Q: What does r2SCAN give for Y2Ag2Au [I4/mmm, No. 139]?
A: The shear modulus is 30.9 GPa, the modulus of elasticity is 83.0 GPa, the Poisson ratio is 0.34, the mass density is 8.93 g cm⁻³, the bulk modulus B is 87.7 GPa and the universal anisotropic index is 0.70.

Q: What does r²SCAN+rVV10 give for Cr4SnTe8 [R-3m, No. 166]?
A: The shear modulus is 17.9 GPa, the modulus of elasticity is 45.7 GPa, the Poisson ratio is 0.27, the mass density is 5.99 g cm⁻³, the bulk modulus B is 31.6 GPa and the universal anisotropic index is 1.2.

Q: What does r²SCAN+rVV10 give for Sr2PdZn [R3m]?
A: The shear modulus is 10.4 GPa, the modulus of elasticity is 27.7 GPa, the Poisson ratio is 0.33, the mass density is 4.40 g cm⁻³, the bulk modulus B is 24.9 GPa and the universal anisotropic index is 1.4.

Q: What does r2SCAN give for CaCu2Au4 [I4/mmm, No. 139]?
A: The shear modulus is 23.2 GPa, the modulus of elasticity is 65.1 GPa, the Poisson ratio is 0.40, the mass density is 12.9 g cm⁻³, the bulk modulus B is 113 GPa and the universal anisotropic index is 1.5.

Q: What does r²SCAN+rVV10 give for Ra2GaPS5 [Pnma, No. 62] (spin-unpolarized)?
A: The shear modulus is 15.3 GPa and the modulus of elasticity is 39.1 GPa.

Q: What does r²SCAN+U give for Sr3TiRuO7 [I4mm]?
A: The shear modulus is 89 GPa and the modulus of elasticity is 225 GPa.

Q: What does r2SCAN give for Zr3NiN [Cmcm, No. 63]?
A: The shear modulus is 84.6 GPa, the modulus of elasticity is 217 GPa, the Poisson ratio is 0.28, the mass density is 7.12 g cm⁻³, the bulk modulus B is 164 GPa and the universal anisotropic index is 0.11.

Task: estimate the r2SCAN result for CdSb-type ZnAs.
Answer: shear modulus 44 GPa and modulus of elasticity 111 GPa